DFT results

PBEsol predicts that a (001) film of Ni3Bi2Te2 (about 12 Å thick (on the ordered crystal's own axes), with P for the outermost Bi) has a mean distance to the nearest neighbour of 2.450 Å, a height between the outermost atoms of 9.048 Å and a distance from a replaced site to the nearest atom of the rest of the film of 2.277 Å. r2SCAN predicts that ScRuRhAl in F-43m has an energy of formation of -0.90 eV/atom. r2SCAN + SOC predicts that CsTlV₂O₆ in C2/c has a r2SCAN gap with the coupling of 2.98 eV. SCAN gives a technetium atom occupying a ruthenium lattice site (Tc_Ru) (site 1 of 3) in tetragonal Ru₂Ge₃ (1-in-16 replacement) (remark: doubtful: it includes the strain energy of another functional's geometry) a substitution energy of 0.96 eV. HSE06 gives Ca vacancy in CaSc2O4 in Cmcm a transition level above valence band (+1/0) of 0.97 eV, a transition level below conduction band (+1/0) of 3.52 eV, a transition level above valence band (0/-2) of 1.25 eV and a transition level below conduction band (0/-2) of 3.23 eV. r2SCAN gives Ag₅Ge in Cmmm an energy of formation of 0.10 eV/atom. r2SCAN + SOC predicts that holes in Hf2Se3S3 in Pm (remark: The undoped crystal's own electrons and holes change the coefficient by 10 μV/K or more up to 10¹⁸ per cm³ at 600 K and up to 10¹⁹ at 900 K, and the second set's often at heavier doping and lower temperature too. Those values hang on the gap, and on giving electrons and holes the same relaxation time. r2SCAN usually makes a gap too narrow. HSE06 gives these bands a gap of 1.21 eV) has a highest power factor over relaxation time (300 K) of 7.3 ×10¹⁰ W/(m K² s), a highest power factor over relaxation time (600 K) of 14 ×10¹⁰ W/(m K² s) and a highest power factor over relaxation time (900 K) of 21 ×10¹⁰ W/(m K² s). r2SCAN gives Ti₂PtZn in I4/mmm a nearest neighbours (Ti–Pt) of 2.79 Å and a nearest neighbours (Ti–Zn) of 2.79 Å. r2SCAN predicts that HfRhSi in Pnma has an interband ε2 (0.5 eV) of 24, an interband ε2 (0.75 eV) of 17, an interband ε2 (1 eV) of 20, an interband ε2 (1.25 eV) of 26, an interband ε2 (1.5 eV) of 26 and an interband ε2 (2 eV) of 23. r2SCAN gives ZrNi₂Sn₂ in P4/nmm a nearest neighbours (Ni–Sn) of 2.39 Å and a nearest neighbours (Zr–Sn) of 3.10 Å. r2SCAN predicts that CaSi₂B₂O₈ in P1̄ has an elastic constant (C24) of 11.0 GPa, an elastic constant (C25) of -1.4 GPa, an elastic constant (C26) of -3.1 GPa, an elastic constant (C34) of -56.7 GPa, an elastic constant (C35) of 18.9 GPa and an elastic constant (C36) of 17.5 GPa. r2SCAN gives the Mg₂V₂O₇(001) surface in P1̄ (outermost layer O, subsurface O, Mg and V, from the bulk band edges) a surface ionization energy of 7.52 eV. PBEsol+DMFT gives Co₆Al₅Ge in Cmmm a largest lasting moment of a d shell in the paramagnet of 0.242 μB, a largest instantaneous moment of a d shell of 1.332 μB and a mass enhancement of the quasiparticles of 1.515. PBE+D3 gives Ce₁₅B₈N₂₅ in R3̄c a net moment of 0.02 μB/atom. r2SCAN predicts that Zr4C2O in C2/m has an elastic constant (C44) of 111 GPa, an elastic constant (C55) of 91.9 GPa, an elastic constant (C66) of 120 GPa, an elastic constant (C15) of 24.6 GPa, an elastic constant (C25) of -20.5 GPa and an elastic constant (C35) of -34.6 GPa. r2SCAN+U predicts that the BaNi₃V₂O₈(OH)₂(011̄2) surface in R3̄m (outermost layer H, subsurface half a plane of Ni and O) has a surface energy of 0.94 J/m2. r2SCAN+D3(BJ) predicts that a freestanding sheet of orthorhombic SiAs₂ in Pbam (1-layer-thick film) has a cleavage energy of 0.34 J/m2. r2SCAN+rVV10 gives C12H18Cd3N12O2S4 in P-1 a hole mass (at 25° from a) of 3.1 m_e, a hole mass (at 20° from b) of 5.7 m_e and a hole mass (at 3° from the normal to the ab plane) of 32 m_e. r2SCAN+rVV10 gives Na₃ErI₆ in C2 a hydrostatic piezoelectric coefficient of 0.0 pC/N, a least principal strain coefficient in a field along the polar axis of -1.95 pC/N, a largest piezoelectric shear coefficient of 5.2 pC/N and a largest coupling of a shear thickness vibration of 0.3 %. HSE06 gives ordered Zn₂Se₀.₅S₀.₅Po in I4̄ (+3% strain along [110], no Poisson relaxation) a lowest optical phonon at the zone centre (negative if imaginary) of 53.54 cm⁻¹. r2SCAN+U gives AgZnFeF₆ in P3̄1c a Curie Weiss temperature of -7.9 K. r2SCAN + SOC predicts that holes in Mg2ZnTeO6 in R3 has a highest power factor over relaxation time (300 K) of 23 ×10¹⁰ W/(m K² s), a highest power factor over relaxation time (600 K) of 28 ×10¹⁰ W/(m K² s) and a highest power factor over relaxation time (900 K) of 27 ×10¹⁰ W/(m K² s). r2SCAN gives Ti3NbIn2 in P4/mmm (at 10 GPa) a lowest optical phonon at the zone centre (negative if imaginary) of 102.9 cm⁻¹. vdW-DF3-opt2 predicts that the (10-10) surface of ZnPbF6 in R-3 (4.6 Å film) has a surface ionization energy of 8.77 eV.